Computed values

Crystal & Symmetry & Method & Result \\
\hline
Y$_{3}$Cu$_{2}$Ga$_{3}$ intermetallic & Cmcm, no. 63 & r²SCAN & volume of the conventional unit cell 641.6 Å³; number of formula units Z 4 \\
vanadium sulfide (VS) & Cm, no. 8 & r²SCAN & cell volume V 112.4 Å³; number of atoms in the cell 8 \\
ScRu$_{3}$Sn$_{2}$ intermetallic & P$\bar{3}$m1, no. 164 & r²SCAN & unit cell volume 195.0 Å³; number of atoms in the cell 12; volume per atom 16.25 Å³ \\
SrGa$_{2}$ intermetallic & P6/mmm, no. 191 & GGA-PBEsol & cell volume V 75.14 Å³; number of atoms in the cell 3; volume per atom 25.05 Å³ \\
palladosilicide (Pd$_{2}$Si) & - & WC & unit cell volume 125.9 Å³; number of formula units Z 3 \\
vanadium platinum silicide (VPtSi) & F$\bar{4}$3m, no. 216 & PET-OMat-S (machine-learned potential) & conventional cell volume 197.5 Å³; number of atoms in the cell 12; volume per atom 16.46 Å³ \\
ytterbium aluminum silicide (Yb$_{2}$AlSi$_{2}$) & P4/mbm, no. 127 & r²SCAN & unit cell volume 199.5 Å³; number of formula units Z 2 \\
magnesium tin cadmium oxide (MgSn$_{3}$Cd$_{2}$O$_{6}$) & P4mm, no. 99 & PBE+D3(BJ) & unit-cell volume 195.5 Å³; number of atoms in the cell 12 \\